DFT results

Pt7InGe2 (I4/mmm); DFT (r2SCAN); DOS at EF with SOC: 0.36 per eV per atom
Au12 La2 Pd5 (R-3m); DFT (r2SCAN); DOS at EF with SOC: 0.35 per eV per atom